{"formula": "orthorhombic ordered NaMg0.5Zn0.5P", "sg": "Ibam", "xc": "r2SCAN+rVV10", "ΔEf [eV atom⁻¹]": -0.6}
{"formula": "InGa4PAs4", "sg": "Cm", "xc": "MACE-MPA-0 (machine-learned potential)", "ΔEf [eV atom⁻¹]": -0.3}
{"formula": "rhombohedral MgThF6", "sg": "R-3", "xc": "r²SCAN", "ΔEf [eV atom⁻¹]": -4.1}
{"formula": "tetragonal MgHgSiS4", "sg": "I-4", "xc": "r²SCAN", "ΔEf [eV atom⁻¹]": -0.9}
{"formula": "elpasolite Cs2LiYCl6", "sg": "Fm-3m", "xc": "r2SCAN+rVV10", "ΔEf [eV atom⁻¹]": -2.5}
{"formula": "tetragonal CdZn2O3", "sg": "I4/mmm", "xc": "SevenNet-l3i5 (machine-learned potential)", "ΔEf [eV atom⁻¹]": -1.1}
{"formula": "orthorhombic YbMgGa", "sg": "Pnma", "xc": "r²SCAN", "ΔEf [eV atom⁻¹]": -0.4}
{"formula": "Ti2CN", "sg": "R-3m", "xc": "PBE", "remark": "doubtful: it includes the strain energy of another functional's geometry", "ΔEf [eV atom⁻¹]": -1.3}
{"formula": "CrCoAs", "sg": "P4/nmm", "xc": "PBE", "ΔEf [eV atom⁻¹]": -0.1}
{"formula": "HfWMoC3", "sg": "P3m1", "xc": "PBEsol", "ΔEf [eV atom⁻¹]": -0.3}
{"formula": "cubic LaH", "sg": "Fm-3m", "xc": "PBEsol", "ΔEf [eV atom⁻¹]": -0.5}
{"formula": "orthorhombic URhSi", "sg": "Pnma", "xc": "r²SCAN", "ΔEf [eV atom⁻¹]": -0.8}
{"formula": "monoclinic PoBr2", "sg": "P2_1/c", "xc": "r2SCAN+rVV10", "ΔEf [eV atom⁻¹]": -0.4}
{"formula": "rhombohedral SbAsI6", "sg": "R3", "xc": "r2SCAN+rVV10", "ΔEf [eV atom⁻¹]": -0.3}
{"formula": "cubic LiSc2Ir", "sg": "Fm-3m", "xc": "r²SCAN", "ΔEf [eV atom⁻¹]": -0.7}
{"formula": "LaAlGe", "sg": "I41md", "xc": "PBE", "ΔEf [eV atom⁻¹]": -0.7}